Computed values

1. TiIrRhSn (I-4m2): DFT-PBEsol unit cell volume 123.0 Å³, number of atoms in the cell 8
2. HgZnSSe (R3m, No. 160): vdW-DF-cx volume of the conventional unit cell (hexagonal axes) 294.8 Å³, number of formula units Z 3
3. Sn2ZnO3 (Pmn21, No. 31): DFT (LDA) unit cell volume 209.2 Å³, number of formula units Z 2
4. InGaMgS4 (R3m): SevenNet-l3i5 (machine-learned potential) conventional cell volume (hexagonal axes) 464.4 Å³, number of formula units Z 3
5. Li2Cu3Al (Pmmm, No. 47): DFT (r2SCAN) unit cell volume 75.18 Å³, number of atoms in the cell 6
6. Al2NP (R3m, No. 160): optB88-vdW cell volume V (hexagonal axes) 183.3 Å³, number of atoms in the cell 12, volume per atom 15.27 Å³
7. TiCl4 (P21/c): revPBE+D3 unit cell volume (Z = 4) 575.6 Å³
8. Ce2Ag2O2TeS (Imma, No. 74): DFT-PBEsol unit-cell volume 602.0 Å³, number of atoms in the cell 32
9. Pt3Ni3GeSi5 (P4mm, No. 99): hybrid DFT (HSE06) unit-cell volume 158.5 Å³, number of atoms in the cell 12
10. face-centered cubic copper: RPBE unit cell volume 49.66 Å³, number of atoms in the cell 4, volume per atom 12.42 Å³
11. La2SnSe (I41/amd, No. 141): r²SCAN+rVV10 cell volume V (Z = 4) 512.2 Å³
12. KBr2Cl (R-3m, No. 166): PET-OMAD-S (machine-learned potential) cell volume (hexagonal axes) 534.2 Å³, number of atoms in the cell 12